Computed values

When CdNa2GeTe2Se2 (C2) (keeping the Ag2CdGeTe2Se2 lattice) is calculated with HSE06, the theoretical energy gap is 1.75 eV.
When chalcopyrite NaPN2 is calculated with the RPA on formation and cohesion (on r2SCAN's orbitals), the RPA atomization energy per atom is 4.16 eV atom⁻¹ and the RPA-calculated E_form is -0.69 eV atom⁻¹.
We ran r2SCAN on Fe2Se3S (Pm) (remark: signs depend on the cell's orientation) and found that its d11 coefficient is -0.1 pC/N, its d12 coefficient is 0.7 pC/N, its d13 coefficient is 0.1 pC/N, its d15 coefficient is 0.5 pC/N, its d24 coefficient is 0.5 pC/N and its d26 coefficient is 0.3 pC/N.
We ran r2SCAN on the (10-11) surface plane of barium iridium oxide (Ba4IrO6) (R-3c) (top layer Ba, then 2 O, from the bulk band edges) and found that its surface ionization potential (IP) is 2.86 eV.
We ran PBEsol+DMFT at 600 K on copper metaborate (CuB2O4) (P4_2/mnm) (double counting: following, bands: pbesol, kelvin: 600) and found that its magnetic-ion contribution to the states at the poorer edge of the DMFT gap (0 if there is no gap or a wide band sets it) is 34 %.
We ran r2SCAN on Mn2TiSn (Fm-3m) and found that its first-neighbor distance r(Mn–Sn) is 2.76 angstrom and its first-neighbor distance r(Mn–Ti) is 2.76 angstrom.
When the CdSe(10-10)–PdGa5 interface is calculated with r2SCAN with HSE06 band edges (remark: this method failed its lab check), the n-type barrier height is -0.08 eV and the p-type barrier height is 1.50 eV.
We ran r2SCAN+rVV10 on C24H24FeN6O2S2 (P-1) and found that its spin splitting between the valence band edges is 1.39 eV and its E_CBM(opposite spin) − E_CBM is 0.03 eV.
We ran SevenNet-l3i5 (machine-learned potential) on the Nb-Mo-Ru compound NbMoRu (P4/nmm) and found that its volume is 16.2 Å³ per atom.
When Dy2NiMnO6 (P21/c) (at 600 K) is calculated with r2SCAN+U, the 50% quantile of the κ_L-weighted phonon frequency distribution is 59 1/cm and the 90% quantile of the κ_L-weighted phonon frequency distribution is 216 1/cm.
We ran r2SCAN+rVV10 on C26H32Cl2MnN4O2 (P-1) and found that its spin splitting between the valence band edges is 0.93 eV and its E_CBM(opposite spin) − E_CBM is 0.03 eV.
When the Ir-Co compound Ir3Co4 (I4/mmm) is calculated with PET-OMat-S (machine-learned potential), the lowest zone-center optical phonon frequency (negative if imaginary) is 69.62 1/cm.
When K3PaSe8 (I-42m) is calculated with HSE06, the theoretical energy gap is 2.10 eV.
We ran r2SCAN on B7N4P3 (I-4m2) and found that its lowest zone-center optical phonon frequency (negative if imaginary) is 193.0 1/cm, its lattice thermal conductivity (κ_xx + κ_yy + κ_zz)/3 at 300 K is 102.0 W/(m·K), its lattice thermal conductivity perpendicular to the c axis at 300 K is 123.5 W/(m·K) and its mean phonon thermal conductivity κ_ph at 300 K, excluding phonon-isotope scattering is 110.8 W/(m·K).
When AuCa2O2Br (R-3m) is calculated with LDA, the B_0 is 72 GPa.
We ran HISS on scandium aluminum nitride (ScAlN2) (C2/m) and found that its volume is 11.4 Å³ per atom.
When a-C51H49 (1.513 g/cc) is calculated with r2SCAN+rVV10 (remark: a learned potential made the glass), the Cahill minimum lattice thermal conductivity at 300 K is 1.6 W/(m·K), the Cahill-Pohl lower limit to the thermal conductivity at high T is 2.1 W/(m·K), the speed of sound (longitudinal) is 7.08 km s⁻¹ and the shear wave speed is 3.58 km s⁻¹.
We ran r2SCAN on Fe2Co3 (I4/mmm) and found that its ⟨ε_2^inter⟩ (λ = 800–2500 nm) is 19.9, its ⟨σ_abs⟩/V over the 700–1350 nm band for a small sphere in H₂O is 5.958 μm² per μm³ and its ⟨σ_abs⟩/V over the 400–700 nm band for a small sphere in H₂O is 13.6 μm² per μm³.
When BiGa4Sb2Te (I-42m) is calculated with r2SCAN+rVV10, the PDOS(E_F) of gallium 4s orbitals per eV per atom of Ga is 0.19, the PDOS(E_F) of gallium 4p orbitals per eV per atom of Ga is 0.17, the PDOS(E_F) of bismuth 6s orbitals per eV per atom of Bi is 0.11, the PDOS(E_F) of bismuth 6p orbitals per eV per atom of Bi is 0.23, the PDOS(E_F) of antimony 5s orbitals per eV per atom of Sb is 0.053 and the PDOS(E_F) of antimony 5p orbitals per eV per atom of Sb is 0.20.
When a nitrogen-for-tellurium substitution (N_Te) in Cd2Mg2TeSe3 (C2) is calculated with r2SCAN+rVV10 with HSE06 band edges (remark: further charges may be stable), the no. of unpaired electrons for defect charge 0 is 1 and the no. of unpaired electrons for defect charge -1 is 0.00.
We ran HSE06 on interfacial boron impurity on silicon lattice sites, epitaxial CoSi2(111) on Si(111), type A (1.95×10¹⁴ cm⁻²) (remark: another sort of site lies lower; a nearly equal site gives another shift; the Fermi level reaches a band edge; a lone dopant may differ; an idealized interface; the same calculation in r2SCAN failed its lab check) and found that its electron Schottky barrier height is 1.12 eV and its Schottky barrier height for holes is 0.04 eV.
When P2_13 RuGe(100) on top of Pca2_1 HfO2(100) is calculated with r2SCAN+rVV10, the interfacial work of separation is 1.34 J/m2, the shortest film–substrate distance is 2.07 angstrom and the interface dipole (ID) is -0.33 eV.
When lithium dichromate (Li2Cr2O7) (P-1) is calculated with HSE06, the theoretical energy gap is 3.76 eV.
When YFeIn (C2/m) (at 4 GPa) is calculated with HSE06 (remark: doubtful: it relaxed to a cell whose proportions differ from the given one's by over 8%), the theoretical energy gap is 0.00 eV.